Sc4Ir7Ge6 (Im-3m) by r2SCAN -> pressure dependence ∂νi/∂P of the highest-frequency vibration 2.5 cm-1/GPa, mode Grüneisen parameter γ of the highest optical phonon 1.80, minimum mode Grüneisen parameter for frequencies at or above 50 cm-1 1.5, bulk modulus (K) 193 GPa
Zr3AuC (Cmcm) by r2SCAN -> ħω_p 2.93 eV, root mean square (RMS) electron velocity on the Fermi surface 3.26 ×10⁵ m/s, ρλ 19.4 ×10⁻¹⁶ Ω m², ħω_p,min 2.38 eV, max. plasma freq. 3.30 eV, figure of merit ρλ along the optimal transport axis 16.2 ×10⁻¹⁶ Ω m²
ScPdGa (Pnma) by r2SCAN -> resistivity × MFP, worst axis 21.7 ×10⁻¹⁶ Ω m²
IrCuZn (C2/m) by r2SCAN -> elastic stiffness C46 3.2 GPa
BaMg6Sn6 (Immm) by r2SCAN -> bare Drude plasma energy 3.97 eV, lowest principal unscreened plasma frequency 2.89 eV, lowest plasmon energy 12.25 eV, Q_LSP (−ε′/ε″) at 633 nm 0.07, percentage of solar radiation absorbed by an opaque slab 34 %, luminous transmittance T_lum for a 10 nm thin film 13 %
Rb2CaMgSb2 (P-4m2) by r2SCAN+rVV10 shifted to the HSE06 gap -> calculated absorption threshold measured from the band-gap energy 0.13 eV, optical absorption edge at 10 μm⁻¹ (direct transitions only) 2.70 eV, direct-transition absorption coefficient α(589 nm) 1.6 per μm, ideal PCE at 0.5 μm absorber thickness (direct transitions only) 21.0 %
Ba2TaN3 (C2/c) by r2SCAN -> constant-volume specific heat capacity at 298 K 0.249 J/(g K)
Fe2Ni5Ir2 (C2/m) by r2SCAN -> electric field gradient Vzz at Fe 2.03 ×10²¹ V/m²
BaMg2Pd3 (P6/mmm) by r2SCAN -> interband contribution to ε2 at 3 eV 7.6, interband contribution to ε2 at 5 eV 4.6
Ni2InSn2 (Pmmn) by r2SCAN -> electric field gradient Vzz at In 7.18 ×10²¹ V/m², η of the EFG at In 0.58, magnitude of the In quadrupole coupling constant 134 MHz, highest NQR transition frequency for In 21.7 MHz
Na3FeO4 (I4/mmm) by r2SCAN (remark: not the ground state) -> formation enthalpy -1.41 eV/atom
Sb4SSe5 (C2/m) by vdW-DF -> D(E) averaged from about 0.2 eV below to about 0.2 eV above EF 0.117 states/eV per atom